Within r2SCAN+rVV10, RuNbO₅ [P4/nmm, no. 129] is found to have a density of 4.80 g/cm³, an energy above competing phases of 283 meV/atom, a cohesive energy of 5.68 eV/atom and a states at Fermi level of 0.44 per eV per atom.